Calculated properties

Al3 As6 B1 Ga2 (Cm) by AM05 => theoretical direct gap E_g,dir 0.569 eV